Q: What does r2SCAN+U give for tetragonal NiCrSbO6 in P4_2nm?
A: The Ni-site μ_spin magnitude (incl. SOC) is 1.59 μB and the Cr-site μ_spin magnitude (incl. SOC) is 1.26 μB.

Q: What does HSE give for monoclinic LiTbW2O8 in P2/c (remark: 4f levels left out)?
A: The calculated minimum direct band gap is 5.20 eV, the calculated Eg (with SOC) is 5.07 eV and the calculated SOC-corrected minimum direct gap is 5.16 eV.

Q: What does r2SCAN+rVV10 give for cobalt(0001) on top of barium sulfate (001) (remark: this method failed a lab check: a work of adhesion's change between two substrates)?
A: The W_sep is 0.52 J m-2, the work of adhesion (capped at twice the metal surface energy) is 0.52 J m-2 and the contact angle (CA) is 143 °.

Q: What does GGA-PBEsol give for Zn replacing Ag (Zn(Ag)) in tetragonal AgCd2InSe4 in I-42m (sublattice concentration 1/4)?
A: The substitutional energy is -0.20 eV.